[r2SCAN+rVV10 with HSE06 band edges] K3Sb (0001) with a ZrSiSe (001) overlayer (remark: this method failed a lab check: a barrier's change between two metals on one substrate): electron injection barrier = 0.62 eV, hole injection barrier = 0.24 eV
[r2SCAN] ScNbRu2 [Pmma, #51]: shortest Nb–Ru bond length = 2.63 Å, shortest Sc–Ru bond length = 2.77 Å
[r2SCAN+rVV10] Ba2Pd3InSb4 [P-4m2]: Ba-5d N(EF) per eV per Ba atom = 0.24, Pd-4d N(EF) per eV per Pd atom = 0.30, In-5s N(EF) per eV per In atom = 0.15, In-5p N(EF) per eV per In atom = 0.14, Sb-5s N(EF) per eV per Sb atom = 0.044, Sb-5p N(EF) per eV per Sb atom = 0.42
[r2SCAN] Mg7Ga [P-6m2]: average volume per atom = 21 A^3/atom
[r2SCAN+rVV10] C14H13PS [P21, #4]: single-crystal elastic constant C11 = 20.8 GPa, single-crystal elastic constant C12 = 6.8 GPa, single-crystal elastic constant C13 = 4.5 GPa, single-crystal elastic constant C22 = 14.6 GPa, single-crystal elastic constant C23 = 8.2 GPa, single-crystal elastic constant C33 = 18.2 GPa
[HSE06] Ca3ZnV12O32 [C2/m, #12]: crystal density = 3.47 g cm⁻³, energy relative to competing phases = 28 meV atom⁻¹
[r2SCAN] monoclinic hafnium oxide, sulfur–tantalum defect pair (SO–TaHf) (remark: the host may rearrange around S_O–Ta_Hf(+7); S_O–Ta_Hf(+7) may not be converged; S_O–Ta_Hf(+5) may not be converged; the host may rearrange around S_O–Ta_Hf(+5); a level of S_O–Ta_Hf may be missing): ε(+5/+7) − Ev = 0.02 eV
[r2SCAN] Y6Zn23P [Fm-3m, #225]: imaginary part of the interband dielectric function at 3 eV = 20, imaginary part of the interband dielectric function at 5 eV = 6.2
[HSE06] RbGdTe4 [P4/nbm], (100) surface, ending in 2 Te over RbGd, from the bulk band edges: surface ionization energy = 4.3 eV
[r2SCAN+rVV10 shifted to the HSE06 gap] C6H10N4O [P-1]: direct absorption edge (α = 1 μm⁻¹) = 5.18 eV, theoretical absorption edge offset above Eg = 0.07 eV, direct absorption edge (α = 10 μm⁻¹) = 5.35 eV, α at 589 nm (direct transitions only) = 0.00 per μm, limiting efficiency of a 0.5-micrometre-thick solar cell based on the direct absorption spectrum = 0.0 %
[r2SCAN+rVV10] CsGd2CuSe3S [Cmcm, #63]: largest magnetic moment from the spin density integrated over an atomic sphere = 6.96 Bohr magnetons, relative energy of the lowest-lying non-altermagnetic spin structure (lowest altermagnet taken as zero) = -3.5 meV per magnetic atom
[r2SCAN+rVV10] glassy Y2O3–ZrO2–La2O3 (26.7 mol% Y2O3, 51.9 mol% ZrO2, 21.5 mol% La2O3) (remark: a learned potential made the glass): specific heat capacity in the harmonic approximation at 100 K = 0.179 J/(g K), specific heat capacity in the harmonic approximation at 150 K = 0.269 J/(g K), specific heat capacity in the harmonic approximation at 200 K = 0.334 J/(g K), specific heat capacity in the harmonic approximation at 250 K = 0.379 J/(g K), specific heat capacity in the harmonic approximation at 300 K = 0.410 J/(g K), specific heat capacity in the harmonic approximation at 400 K = 0.447 J/(g K)